Calculated properties

| formula | symmetry | theory | centre of the most intense infrared absorption band [cm^-1] | I_IR of the strongest band [km/mol] | ΣI_IR [km/mol] | highest longitudinal-optic (LO) polar mode frequency [cm^-1] |
|---|---|---|---|---|---|---|
| monoclinic ZrTi2O6 | Cm | r2SCAN | 456 | 2390 | 15753 | 878 |
| MgCd2ZnO4 | Imma | r2SCAN | 291 | 1434 | 5157 | 540 |
| tetragonal Ag2MgTiSe4 | I-4 | r2SCAN+rVV10 and r2SCAN | 326 | 822 | 2101 | 349 |
| orthorhombic PbSO4 | Pnma | r2SCAN | 1003 | 1092 | 4546 | 1247 |
| orthorhombic NH4Al(BH4)4 | Fddd | r2SCAN+rVV10 and r2SCAN | 3321 | 1511 | 10559 | 3344 |
| triclinic Ca2TaVO6 | P-1 | r2SCAN+U and HSE06 | 589 | 980 | 12049 | 779 |
| hexagonal Ba2Mg2Sb2O | P6_3/mmc | r2SCAN+rVV10 and r2SCAN | 269 | 1783 | 3368 | 638 |
| triclinic YPSe2S2 | P-1 | r2SCAN+rVV10 and r2SCAN | 510 | 378 | 1628 | 547 |
| BaSr3Si2 | Pmc21 | r2SCAN | 164 | 1167 | 3965 | 245 |
| Ruddlesden–Popper antiperovskite Li7O2Br3 | - | r2SCAN | 370 | 2230 | 5671 | 615 |
| orthorhombic Cd4SeS3 | Pmn2_1 | r2SCAN+rVV10 and r2SCAN | 249 | 472 | 2004 | 299 |
| C3H9Cl3GaOP | Cc | r2SCAN+rVV10 and r2SCAN | 1090 | 962 | 2486 | 3143 |